r2SCAN+U predicts that Fe$_{5}$In$_{3}$O$_{12}$ [P$\bar{3}$1m] has an energy lowering from the most stable collinear to a non-collinear spin structure of 6.1 meV per magnetic atom, an energy lowering due to spin noncollinearity with the structure frozen of 8.1 meV per magnetic atom, an energy gain of noncoplanar order over the lowest coplanar or collinear state of 0.0 meV per magnetic atom, an energy gain of the lowest magnetic state found (collinear or noncollinear) over the trial's own order of 6.1 meV per magnetic atom, a spin-spin angle θ$_{ij}$ of the nearest noncollinear pair of 119 ° and an E$_{FM}$ − E$_{min}$ (minimum over collinear and non-collinear orders) of 200 meV per magnetic atom.

DFT (r2SCAN) gives DyFe2B2 [Fddd] an energy lowering from the most stable collinear to a non-collinear spin structure of 0.0 meV per magnetic atom, an energy lowering due to spin noncollinearity with the structure frozen of 0.0 meV per magnetic atom, an energy gain of noncoplanar order over the lowest coplanar or collinear state of 0.0 meV per magnetic atom, an energy gain of the lowest magnetic state found (collinear or noncollinear) over the trial's own order of 0.0 meV per magnetic atom and an E$_{FM}$ − E$_{min}$ (minimum over collinear and non-collinear orders) of 99 meV per magnetic atom.